Formula & Symmetry & Method & Result \\
\hline
AlCoSc & Pnma, No. 62 & r2SCAN & plasma energy 2.06 eV; square root of the mean-square Fermi velocity 2.30 ×10⁵ m/s; interconnect figure of merit ρλ 29.2 ×10⁻¹⁶ Ω m²; lowest free-carrier plasma energy 1.61 eV; largest principal value of ωp 2.63 eV; product of resistivity and electron mean free path along the most favourable axis 18.8 ×10⁻¹⁶ Ω m² \\
Al9Ga4Sc11 & Cmmm, No. 65 & r2SCAN & plasma energy 2.08 eV; square root of the mean-square Fermi velocity 2.96 ×10⁵ m/s; interconnect figure of merit ρλ 39.4 ×10⁻¹⁶ Ω m²; lowest free-carrier plasma energy 1.20 eV; largest principal value of ωp 3.11 eV; product of resistivity and electron mean free path along the most favourable axis 20.6 ×10⁻¹⁶ Ω m² \\
Ta4Pd2N & Fd-3m & r2SCAN & plasma energy 1.96 eV; square root of the mean-square Fermi velocity 1.98 ×10⁵ m/s; interconnect figure of merit ρλ 27.8 ×10⁻¹⁶ Ω m² \\
Nb3Ti & P4/mmm, No. 123 & r2SCAN & plasma energy 6.11 eV; square root of the mean-square Fermi velocity 4.15 ×10⁵ m/s; interconnect figure of merit ρλ 5.82 ×10⁻¹⁶ Ω m²; lowest free-carrier plasma energy 5.79 eV; largest principal value of ωp 6.26 eV; product of resistivity and electron mean free path along the most favourable axis 5.53 ×10⁻¹⁶ Ω m² \\
WFe4Ge & Imma & r2SCAN & plasma energy 2.36 eV; square root of the mean-square Fermi velocity 2.30 ×10⁵ m/s; interconnect figure of merit ρλ 22.2 ×10⁻¹⁶ Ω m²; lowest free-carrier plasma energy 1.68 eV; largest principal value of ωp 2.97 eV; product of resistivity and electron mean free path along the most favourable axis 15.5 ×10⁻¹⁶ Ω m² \\
Al12Sr & I4/mmm, No. 139 & r2SCAN & plasma energy 7.19 eV; square root of the mean-square Fermi velocity 9.51 ×10⁵ m/s; interconnect figure of merit ρλ 9.61 ×10⁻¹⁶ Ω m²; lowest free-carrier plasma energy 6.91 eV; largest principal value of ωp 7.73 eV; product of resistivity and electron mean free path along the most favourable axis 8.55 ×10⁻¹⁶ Ω m² \\
Pt5MgSc6 & Immm, No. 71 & r2SCAN & plasma energy 3.76 eV; square root of the mean-square Fermi velocity 3.85 ×10⁵ m/s; interconnect figure of merit ρλ 14.8 ×10⁻¹⁶ Ω m²; lowest free-carrier plasma energy 3.00 eV; largest principal value of ωp 4.20 eV; product of resistivity and electron mean free path along the most favourable axis 12.4 ×10⁻¹⁶ Ω m² \\
NiRu2Si & P4/mmm, No. 123 & r2SCAN & plasma energy 4.72 eV; square root of the mean-square Fermi velocity 4.44 ×10⁵ m/s; interconnect figure of merit ρλ 10.1 ×10⁻¹⁶ Ω m²; lowest free-carrier plasma energy 4.67 eV; largest principal value of ωp 4.82 eV; product of resistivity and electron mean free path along the most favourable axis 9.20 ×10⁻¹⁶ Ω m² \\
MnCr3 & P4/mmm, No. 123 & r2SCAN & plasma energy 3.59 eV; square root of the mean-square Fermi velocity 3.75 ×10⁵ m/s; interconnect figure of merit ρλ 15.3 ×10⁻¹⁶ Ω m²; lowest free-carrier plasma energy 2.87 eV; largest principal value of ωp 3.90 eV; product of resistivity and electron mean free path along the most favourable axis 13.3 ×10⁻¹⁶ Ω m² \\
ZnCoZrSc & F-43m, No. 216 & r2SCAN & plasma energy 3.72 eV; square root of the mean-square Fermi velocity 3.96 ×10⁵ m/s; interconnect figure of merit ρλ 15.2 ×10⁻¹⁶ Ω m²; spin polarization of the current 46 % \\
HfTiV2Ge2 & I4mm & r2SCAN & plasma energy 3.24 eV; square root of the mean-square Fermi velocity 4.04 ×10⁵ m/s; interconnect figure of merit ρλ 19.6 ×10⁻¹⁶ Ω m²; lowest free-carrier plasma energy 2.09 eV; largest principal value of ωp 3.68 eV; product of resistivity and electron mean free path along the most favourable axis 15.6 ×10⁻¹⁶ Ω m² \\
RaYbAgS3 & C2/m & r2SCAN & plasma energy 0.82 eV; square root of the mean-square Fermi velocity 0.87 ×10⁵ m/s; interconnect figure of merit ρλ 75.9 ×10⁻¹⁶ Ω m²; lowest free-carrier plasma energy 0.67 eV; largest principal value of ωp 0.91 eV; product of resistivity and electron mean free path along the most favourable axis 60.3 ×10⁻¹⁶ Ω m² \\